{"compound": "Ba₂Mg₃Zn₆", "space_group": "Cmmm", "method": "r²SCAN", "unit-cell volume (22 atoms) [Å³]": 554.2}
{"compound": "MgSO", "space_group": "Imm2", "method": "r²SCAN", "unit-cell volume [Å³]": 87.48, "number of formula units Z": 2}
{"compound": "rocksalt manganese selenide", "method": "GGA-PBE", "unit-cell volume [Å³]": 157.3, "number of formula units Z": 4}
{"compound": "MgO₆Os₂", "space_group": "P4₂/mnm", "method": "r²SCAN", "unit-cell volume (Z = 2) [Å³]": 194.4, "volume per atom [Å³]": 10.80}
{"compound": "Lu₂NSn", "space_group": "R3̄m", "method": "SevenNet-l3i5 (machine-learned potential)", "unit-cell volume (hexagonal axes) [Å³]": 229.9, "number of formula units Z": 3}
{"compound": "Al₂Ga₃P₂Sb₃", "space_group": "R3m", "method": "SCAN+rVV10", "unit-cell volume (hexagonal axes) [Å³]": 750.2, "number of formula units Z": 3}
{"compound": "Te₈Ti₃W", "space_group": "P6̄m2", "method": "rVV10", "unit-cell volume [Å³]": 336.7, "number of atoms in the cell": 12}
{"compound": "SrPd2Pb2", "space_group": "P4/nmm", "method": "PET-MAD-S 1.6 (machine-learned potential)", "unit-cell volume [Å³]": 252.6, "number of formula units Z": 2}
{"compound": "Si₂Ta₂TiZr", "space_group": "C2/m", "method": "PET-OMat-S (machine-learned potential)", "unit-cell volume [Å³]": 200.7, "number of atoms in the cell": 12}
{"compound": "CNb₃Sb", "space_group": "Cmcm", "method": "GGA-PBEsol", "unit-cell volume [Å³]": 318.2, "number of atoms in the cell": 20, "volume per atom [Å³]": 15.91}
{"compound": "AsRh₂Se₃", "space_group": "P2₁", "method": "r2SCAN+rVV10", "unit-cell volume (Z = 2) [Å³]": 214.7}
{"compound": "Zr4IrCu", "space_group": "Cmmm", "method": "r²SCAN", "unit-cell volume (12 atoms) [Å³]": 231.8}
{"compound": "CsO₈S₂Sc", "space_group": "P3̄m1", "method": "r2SCAN+D3(BJ)-ATM", "unit-cell volume [Å³]": 202.3, "number of formula units Z": 1}
{"compound": "Sn4Si3GeSe12", "space_group": "P1", "method": "r2SCAN+rVV10", "unit-cell volume [Å³]": 546.8, "number of formula units Z": 1}
{"compound": "Fe₂Ni₃Pt₃", "space_group": "P4mm", "method": "GGA-PBEsol", "unit-cell volume [Å³]": 100.6, "number of formula units Z": 1}
{"compound": "BiGa₄Nb₄Sb₃", "space_group": "I4mm", "method": "PET-OMat-S (machine-learned potential)", "unit-cell volume (Z = 2) [Å³]": 478.8, "volume per atom [Å³]": 19.95}